Computed values

| compound | symmetry | case | functional | surface electron affinity χ [eV] |
|---|---|---|---|---|
| Ba$_{2}$NiRhO$_{6}$ | Fm-3m | (110)-oriented surface, terminated by 2 O over Ba$_{2}$NiRhO$_{2}$, from the bulk band edges | HSE | 5.32 |